Calculations on Cs2PdAs2 (Cmcm) with r2SCAN yield a unit cell volume (Z = 4) of 689.2 Å³.
With optB88-vdW, we obtain for NbTa2ReTe8 (P3m1) a unit cell volume (12 atoms) of 341.8 Å³.
Calculations on Ra2SnBr3Cl3 (P212121) with HSEsol yield a unit cell volume (Z = 4) of 1139 Å³ and a volume per atom of 31.64 Å³.
Calculations on LiYPdSi (F-43m) with MACE-MPA-0 (machine-learned potential) yield a unit cell volume of 270.2 Å³ and a number of formula units Z of 4.
Calculations on U6ON5 (C2/m) with r2SCAN yield a unit cell volume (Z = 2) of 353.3 Å³ and a volume per atom of 14.72 Å³.
Calculations on Ga3P2As (Cc) with MACE-MPA-0+D3(BJ) (machine-learned potential) yield a unit cell volume of 505.7 Å³ and a number of formula units Z of 4.
Calculations on caesium hexafluorohafnate (Cs2HfF6) (P-3m1) with HSE06+D3 yield a unit cell volume of 173.7 Å³, a number of atoms in the cell of 9 and a volume per atom of 19.30 Å³.
Calculations on Na3As-type trilithium phosphide with r2SCAN+rVV10 yield a unit cell volume of 116.3 Å³ and a number of formula units Z of 2.
With PBEsol, we obtain for MnFeCo6 (P4/mmm) (remark: doubtful) a unit cell volume of 83.21 Å³ and a number of atoms in the cell of 8.
With PBEsol, we obtain for Mn5In (Cmmm) a unit cell volume (Z = 2) of 147.7 Å³.
With PBEsol, we obtain for Nb3Si5C4Ge4 (Pm) a unit cell volume of 219.4 Å³ and a number of formula units Z of 1.
With HSE06, we obtain for NiSnF4 (C2/c) a unit cell volume of 324.7 Å³ and a number of atoms in the cell of 24.
With SevenNet-l3i5 (machine-learned potential), we obtain for Co2NiSi6 (I4/mmm) a unit cell volume of 232.5 Å³ and a number of atoms in the cell of 18.
With PBE, we obtain for Hg4ZnTe5 (I-4m2) a unit cell volume of 708.9 Å³ and a number of formula units Z of 2.
With MACE-MPA-0 (machine-learned potential), we obtain for SnSiC2 (P3m1) a unit cell volume of 107.6 Å³ and a number of formula units Z of 2.
With LDA, we obtain for BaAuSi2Ge (I4mm) a unit cell volume (10 atoms) of 203.5 Å³.
With r2SCAN, we obtain for CaTi2SnO6 (R3) a unit cell volume (hexagonal axes, Z = 3) of 357.6 Å³.
Calculations on Ba2Cu2AsSbF2 (P4mm) with PBEsol yield a unit cell volume (8 atoms) of 168.7 Å³.
Calculations on Mg2Cd3Te5 (I-4m2) with r2SCAN+D3(BJ) yield a unit cell volume of 680.6 Å³ and a number of formula units Z of 2.
With r2SCAN, we obtain for Mg3Au2In3 (Pn-3m) a unit cell volume of 329.9 Å³ and a number of atoms in the cell of 16.
With optB88-vdW, we obtain for TaNbC2 (P4/mmm) a unit cell volume (4 atoms) of 45.21 Å³.
Calculations on LiLuI4 (P2/c) with r2SCAN+rVV10 yield a unit cell volume of 428.2 Å³ and a number of formula units Z of 2.
Calculations on RbSrMg4 (F-43m) with r2SCAN yield a unit cell volume of 811.0 Å³ and a number of atoms in the cell of 24.
With HSE06, we obtain for CaFeO(AsO4) (P212121) a unit cell volume (Z = 4) of 407.4 Å³.